DFT results

crystal, symmetry, theory, result
MgRhPdSb, F-43m, r2SCAN meta-GGA, electronic density of states N(EF) with SO coupling 0.61 per eV per atom
Co5Ni3, Cmmm, r2SCAN meta-GGA, ε1 at 633 nm -9.5; imaginary dielectric function ε2(633 nm) 20